Simulation summary

Compound & Space group & Case & Functional & Result \\
\hline
Ga2AlAs3 & P3m1 & at 4 GPa & DFT (r2SCAN) & volume 21.7 Å³ per atom \\
GaFe6Sc12 & Im-3, cubic & - & DFT (r2SCAN) & states at the Fermi level per eV per atom of its element (Sc 3d) 0.80; states at the Fermi level per eV per atom of its element (Fe 3d) 0.64; states at the Fermi level per eV per atom of its element (Ga 4s) 0.009; states at the Fermi level per eV per atom of its element (Ga 4p) 0.31 \\
AgSbF4 & P4/mmm & - & DFT-PBEsol & volume 14.4 Å³ per atom \\
AuAgCaSi2 & I-4m2, tetragonal & - & DFT (r2SCAN) & states at Fermi level with spin-orbit coupling 0.26 per eV per atom \\
Cd2P3Cl & C2/c, monoclinic & conduction-band electrons & r²SCAN+SOC & highest power factor over relaxation time (300 K) 5.1 ×10¹⁰ W/(m K² s); highest power factor over relaxation time (600 K) 14 ×10¹⁰ W/(m K² s); highest power factor over relaxation time (900 K) 23 ×10¹⁰ W/(m K² s) \\
PtPdBa & Imma, orthorhombic & - & DFT (r2SCAN) & resistivity times mean free path along worst axis 67.2 ×10⁻¹⁶ Ω m² \\
C10H11NO8Zn & P21, monoclinic & - & r²SCAN+rVV10 & layer electron affinity 4.50 eV; layer thickness between outermost nuclei 12.20 Å; layer spacing in the crystal 11.26 Å; shortest contact between layers 1.56 Å \\
TaNiSn & F-43m & (210) surface, no spin & DFT (r2SCAN) & surface energy 1.65 J/m² \\